Simulation summary

crystal  symmetry  case  method  result
AgBTe₂  C2/m  -  DFT (PBEsol)  lowest optical phonon frequency at Γ (imaginary shown as negative) 55.98 cm-1
CdZrGeO₅  C2/c  -  hybrid DFT (HSE06)  mean atomic volume 14.4 Å^3/atom
Rb2GeCl5Br  I4mm  -  DFT (PBEsol)  mean atomic volume 27.9 Å^3/atom
HfZrO₄  Cmmm  C dopant on a Zr site  DD-RSH-CAM  (+4/+1) transition level above the valence band 1.63 eV; (+4/+1) transition level below the conduction band 4.83 eV; (+1/0) donor level above the valence band 1.81 eV; (+1/0) donor level below the conduction band 4.65 eV; (0/−2) transition level above the valence band 5.31 eV; (0/−2) transition level below the conduction band 1.14 eV